Computed values

* chalcopyrite AgFeSe2: rVV10 spin magnetic moment of Fe 3.04 Bohr magnetons
* monoclinic Fe1 Pb4 S14 Sb6 in P2_1/c: PBEsol spin magnetic moment of Fe 0.00 Bohr magnetons
* rhombohedral BiFeO3: rev-vdW-DF2 spin magnetic moment of Fe 3.44 Bohr magnetons [lab value: ordered moment 3.75 μB (R3c, for Fe)]